## orthorhombic Sc2Mg3Cu2 in No. 65
r2SCAN results
scandium 3d occupation number per atom: 2.0
scandium 3d band centre (filled states only, Fermi level at zero): -1.74 eV
copper 3d occupation number per atom: 9.7
copper 3d band centre (filled states only, Fermi level at zero): -3.58 eV

## monoclinic RbTiI3 in No. 12
r²SCAN+U+rVV10 results
Curie–Weiss θ: 48 K

## YZr2Ru3 in P4/mmm
r2SCAN results
elastic shear modulus: 76.6 GPa
Young's modulus E: 199 GPa
negative ratio of transverse to axial strain: 0.30
volumetric mass density: 8.80 g cm⁻³
B: 164 GPa
elastic anisotropy (universal index): 0.50

## rhombohedral BiMg2ScO6 in No. 146, holes
HSE06 with spin–orbit coupling results
300 K Seebeck coefficient when doped to 1e+18 carriers per cubic centimeter: 787 μV/K
300 K Seebeck coefficient when doped to 1e+19 carriers per cubic centimeter: 589 μV/K
300 K Seebeck coefficient when doped to 1e+20 carriers per cubic centimeter: 392 μV/K
300 K Seebeck coefficient when doped to 1e+21 carriers per cubic centimeter: 203 μV/K

## orthorhombic Ca4AgZn3 in No. 25
r2SCAN results
g(EF): 0.69 per eV per atom

## Bi2Ge2Te5 in R3m, at 600 K
r²SCAN+rVV10 results
median mean free path of heat carriers: 6.9 nm
median velocity of the phonons responsible for heat conduction: 1.1 km s⁻¹
median relaxation time τ of the heat carriers: 6.1 ps

## Fe3GeTe2 in P63/mmc, (0001) surface, ending in Te over Fe
r²SCAN+rVV10 results
cleavage energy: 27.1 meV/Å^2
half the trace of the surface stress tensor (tensile positive): 0.1 N/m

## Pa3N4Se in P4/mmm
r2SCAN results
protactinium 6d occupation number per atom: 1.8
protactinium 6d band centre (filled states only, Fermi level at zero): -4.61 eV
protactinium 5f occupation number per atom: 1.6
protactinium 5f band centre (filled states only, Fermi level at zero): -2.95 eV
nitrogen 2p occupation number per atom: 3.7
nitrogen 2p band centre (filled states only, Fermi level at zero): -3.96 eV

## tetragonal SrZrN2 in No. 122
r2SCAN results
electron effective mass for density of states calculations: 0.56 m0
electron effective density of states (Nc) at 300 K: 1e+19 cm^-3
CB1–CB2 separation: 0.70 eV
mh*: 1.4 m0
hole density-of-states effective mass: 4.3 m0
VB effective density of states at 300 K: 2.3e+20 cm^-3

## triclinic CaLa3Ni2Si2 in No. 1
PBEsol results
volume per atom: 23 A^3/atom

## wurtzite GaN in P63mc, Ni on Ga's site
HSE06 results
ε(0/−1) − Ev: 1.72 eV
Ec − ε(0/−1): 1.47 eV

## monoclinic Y6CSe5 in No. 12
r2SCAN results
absorptive part of the interband relative permittivity at 0.5 eV: 20
absorptive part of the interband relative permittivity at 0.75 eV: 10
absorptive part of the interband relative permittivity at 1 eV: 13
absorptive part of the interband relative permittivity at 1.25 eV: 11
absorptive part of the interband relative permittivity at 1.5 eV: 5.4
absorptive part of the interband relative permittivity at 2 eV: 2.7

## HfZrO4 in Pmmn, +2.25% shear strain between [010] and [100]
PBEsol results
lowest zone-centre optic mode frequency (negative when imaginary): 36.81 cm⁻¹
average lattice thermal conductivity at 300 K: 3.336 W/mK
lattice thermal conductivity (κxx + κyy + κzz)/3 at 300 K with one isotope per element: 3.340 W/mK

## rhombohedral Li4Ce3ZrSe8 in No. 166
r2SCAN results
magnetic moment: 0.2 μB per atom

## monoclinic SnSeTe in No. 12, -0.5% biaxial strain in the (100) plane
PBEsol results
strain-induced change in total energy: 0.207 meV/atom
mean in-plane stress σ∥ (positive = tensile): -0.175 GPa

## orthorhombic Ru2Ge in No. 62
r2SCAN results
nearest-neighbour bond length d(Ru–Ge): 2.50 angstrom

## tetragonal Ru2TiSi in No. 123
r2SCAN results
hyperbolic bandwidth: 0.00 eV
average imaginary part of the interband relative permittivity (800–2500 nm): 14

## monoclinic HfAg9 in No. 12
r2SCAN results
real part of the dielectric function at 633 nm: -9.4
imaginary part of the relative permittivity at 633 nm: 22

## film of tetragonal NbPd3 (001) on cubic Ar (100)
r²SCAN+rVV10 results
remark: this method failed a lab check: work of separation
W_sep: 0.220 J m-2

## marokite-type Mn3O4
r²SCAN+U and HSE06 results
frequency of the strongest IR mode: 465 cm⁻¹
integrated IR intensity (strongest peak): 1526 km/mol
total infrared intensity: 5532 km/mol
highest polar longitudinal optical phonon frequency: 706 cm⁻¹

## (SiO2)0.431(PbO)0.569 glass
r²SCAN+rVV10 results
remark: a learned potential made the glass
clamped-ion relative permittivity: 3.72
total static dielectric constant: 15.0

## orthorhombic TlDy3Te2 in No. 71, temperature: 300
HSE06 results
Γ_4ph/Γ_total of heat-carrying modes (300 K, BTE, HSE06): 11.1 %
phonon mean free path at 50% cumulative lattice thermal conductivity at 300 K (BTE, HSE06): 33.2 nm

## ScZn2SbO6 in R3
MVS results
theoretical Eg (direct): 3.670 eV

## Sc3As2Te in I4/mmm
PBEsol with spin–orbit coupling results
Tc assuming an effective Coulomb repulsion μ* of 0.10: 0.00 K
Tc assuming an effective Coulomb repulsion μ* of 0.16: 0.00 K